First-principles data

Rb$_2$CuSbCl$_6$ in Fm-3m by r2SCAN+rVV10 shifted to the HSE06 gap -> direct absorption coefficient at 589 nm 0.00 per μm, theoretical maximum power conversion efficiency of a 0.5 μm thick solar cell from direct absorption 3.2 %
La2Pd2O7 in Fd-3m by r2SCAN shifted to the HSE06 gap -> direct absorption coefficient at 589 nm 0.00 per μm, theoretical maximum power conversion efficiency of a 0.5 μm thick solar cell from direct absorption 7.1 %
Ba2UMoO6 in Fm-3m by r2SCAN+U shifted to the HSE06 gap -> direct absorption coefficient at 589 nm 0.00 per μm, theoretical maximum power conversion efficiency of a 0.5 μm thick solar cell from direct absorption 9.6 %
NbRhGe in F-43m by r2SCAN shifted to the HSE06 gap -> direct absorption coefficient at 589 nm 10 per μm, theoretical maximum power conversion efficiency of a 0.5 μm thick solar cell from direct absorption 20.9 %
CaFe$_3$Ti$_4$O$_{12}$ in Im-3 by r2SCAN+U shifted to the HSE06 gap -> direct absorption coefficient at 589 nm 0.0064 per μm, theoretical maximum power conversion efficiency of a 0.5 μm thick solar cell from direct absorption 13.7 %